Computed values

| Crystal | Symmetry | Theory | Result |
|---|---|---|---|
| cesium uranium selenide Cs₄USe₄ | I4̄2m | r²SCAN+rVV10 | centre of gravity of the occupied Se 4p states with respect to the top of the valence band -1.34 eV |
| TaHSeS | R3m | r²SCAN+rVV10 | centre of gravity of the occupied S 3p states with respect to the top of the valence band -2.85 eV |
| Cs2NaPuCl6 | Fm-3m | r²SCAN+U | centre of gravity of the occupied Cl 3p states with respect to the top of the valence band -2.73 eV |
| Rb2CaThS4 | P2/m | r²SCAN+rVV10 | centre of gravity of the occupied S 3p states with respect to the top of the valence band -1.20 eV |